First-principles data

crystal & symmetry & functional & result \\
\hline
cadmium mercury selenide (Cd4HgSe5) & R3m & PET-OMat-S (machine-learned potential) & unit cell volume (hexagonal axes) 902.5 Å³; number of formula units Z 3; volume per atom 30.08 Å³ \\
titanium tantalum tin carbide (TiTaSnC) & P-6m2 & DFT-r2SCAN & unit cell volume (Z = 2) 121.1 Å³; volume per atom 15.14 Å³ \\